DFT results

[DFT (r2SCAN)] monoclinic ScPd4Sn (space group C2/m): reflectance trough wavelength = 500 nm, R_min at the reflectivity dip = 42 %
[HSE06 + SOC] orthorhombic K2AgSb (space group Cmcm): thermoelectric power of the undoped crystal at 900 K = -719 uV/K
[DFT (r2SCAN)] Pd3AuBi2Sb6 (space group R-3): orbital-resolved DOS at E_F for Pd 4d (eV⁻¹ per Pd atom) = 0.18, orbital-resolved DOS at E_F for Au 5d (eV⁻¹ per Au atom) = 0.12, orbital-resolved DOS at E_F for Bi 6s (eV⁻¹ per Bi atom) = 0.037, orbital-resolved DOS at E_F for Bi 6p (eV⁻¹ per Bi atom) = 0.37, orbital-resolved DOS at E_F for Sb 5s (eV⁻¹ per Sb atom) = 0.054, orbital-resolved DOS at E_F for Sb 5p (eV⁻¹ per Sb atom) = 0.33
[r2SCAN+U and HSE06] Ba2FeGe2O7 (space group P-421m): highest polar LO phonon frequency = 845 cm-1
[a learned potential, quasi-harmonic to first order, on a structure that the potential relaxed and DFT didn't] La2CeZr2W3N12 (space group I41/acd): direction-averaged linear CTE at room temperature (MLIP) = 6.2 ppm/°C, MLIP-predicted mean CLTE, 300 K to 1000 K = 7.1 ppm/°C, Grüneisen γ (300 K, ML potential) = 1.42, constant-volume temperature derivative of pressure at room temperature from a machine-learned force field = 3.11 MPa/K, MLIP-predicted coefficient of thermal expansion α_a at room temperature = 6.4 ppm/°C, b-axis CTE at room temperature (ML potential) = 6.4 ppm/°C
[hybrid DFT (HSE06)] monoclinic Ag2Ga2Te3Se (space group C2): theoretical smallest direct band-gap energy E_g,dir = 1.26 eV, theoretical E_g (with SOC) = 1.08 eV, theoretical minimum vertical band gap in the presence of SOC = 1.08 eV
[r2SCAN+U] orthorhombic Li2VBr4 (space group Cmmm): formation energy from the elements = -1.51 eV/atom
[hybrid DFT (HSE06)] B4C (space group Cm), Al on C's site, site 2a at 0.82 0 0.7: (0/1+) CTL above the VBM = 2.20 eV, (0/1+) CTL below the CBM = 1.59 eV